Calculated properties

Formula  Symmetry  Case  Functional  Remark  Result
AlCdCuS3  #8  +2% isotropic strain within the (001) plane  r2SCAN  without LO-TO splitting  top optical phonon 464 cm-1
Ni2IrCo3  #10  -  PBEsol+DMFT  -  largest lasting moment of a d shell in the paramagnet 0.890 μB; largest instantaneous moment of a d shell 1.654 μB; mass enhancement of the quasiparticles 2.191
Zn4Pt5Hf  #123  -  r2SCAN  -  mean Bader charge (Hf) 1.81 e; mean Bader charge (Pt) -0.89 e; mean Bader charge (Zn) 0.66 e
NbHfB3  #63  -  r2SCAN  -  volume 10.5 Å³/atom
α-quartz silicon(IV) oxide  #154  Mg–N defect pair (Mg_Si–N_O)  HSE06  Mg_Si–N_O(-3) may not be converged; Mg_Si–N_O can rearrange into a lower defect  binding energy (positive if they attract) (Fermi level at the conduction band's bottom) -2.06 eV
LuEr2C2  #141  -  r2SCAN  -  energy of formation -0.44 eV/atom
Ga2Pt2Ba3  #71  -  r2SCAN  -  mean Bader charge (Ba) 1.19 e; mean Bader charge (Pt) -1.55 e; mean Bader charge (Ga) -0.23 e
BiKSSe (11-20)  #160  4.2 Å slab  HSE06  -  surface ionization energy 4.95 eV
HfSnS3  Pnma  -  r2SCAN+rVV10 shifted to the HSE06 gap  -  refractive index at 589 nm (along a) 3.24; refractive index at 589 nm (along b) 3.29; refractive index at 589 nm (along c) 3.18
Zn4MgSeTe4  #44  -  PBEsol  -  mean electron mass 0.10 m_e
ZnGa7  Fm-3m  -  r2SCAN  -  nearest neighbours (Ga–Ga) 2.91 Å; nearest neighbours (Zn–Ga) 2.91 Å
In3K2Cl8  #12  -  r2SCAN+rVV10  -  interband ε2 (3 eV) 0.35; interband ε2 (5 eV) 2.5